DFT results

BiS2 (space group C2/m) / strained cells' stresses (r2SCAN+rVV10) / longitudinal modulus, as AMSET was given it: 66 GPa
ZnTeO₄ (space group P2/c) / strained cells' stresses (r2SCAN) / longitudinal modulus, as AMSET was given it: 237 GPa
Ag₂In₂Te₃Se (space group C2) / strained cells' stresses (r2SCAN+rVV10) / longitudinal modulus, as AMSET was given it: 64 GPa
Ba₂LaAg₅Se₆ (space group C2/m) / strained cells' stresses (r2SCAN+rVV10) / longitudinal modulus, as AMSET was given it: 79 GPa